{"compound": "CsO6Se2Y", "space_group": "Pa-3", "method": "r²SCAN", "single-axis rms displacement u_rms (Cs, 298 K) [angstrom]": 0.138, "single-axis rms displacement u_rms (Y, 298 K) [angstrom]": 0.087, "single-axis rms displacement u_rms (Se, 298 K) [angstrom]": 0.092, "single-axis rms displacement u_rms (O, 298 K) [angstrom]": 0.129}
{"compound": "CuC4N2H4Cl2", "space_group": "C2/m", "method": "r²SCAN+rVV10", "single-axis rms displacement u_rms (Cu, 298 K) [angstrom]": 0.129, "single-axis rms displacement u_rms (C, 298 K) [angstrom]": 0.131, "single-axis rms displacement u_rms (N, 298 K) [angstrom]": 0.124, "single-axis rms displacement u_rms (H, 298 K) [angstrom]": 0.199, "single-axis rms displacement u_rms (Cl, 298 K) [angstrom]": 0.135}
{"compound": "BiMg2O6Zr", "space_group": "R3", "method": "r²SCAN", "single-axis rms displacement u_rms (Bi, 298 K) [angstrom]": 0.063, "single-axis rms displacement u_rms (Mg, 298 K) [angstrom]": 0.074, "single-axis rms displacement u_rms (Zr, 298 K) [angstrom]": 0.061, "single-axis rms displacement u_rms (O, 298 K) [angstrom]": 0.077}
{"compound": "Cu3NbSe2Te2", "space_group": "Cmm2", "method": "r²SCAN+rVV10", "single-axis rms displacement u_rms (Cu, 298 K) [angstrom]": 0.116, "single-axis rms displacement u_rms (Nb, 298 K) [angstrom]": 0.081, "single-axis rms displacement u_rms (Te, 298 K) [angstrom]": 0.100, "single-axis rms displacement u_rms (Se, 298 K) [angstrom]": 0.100}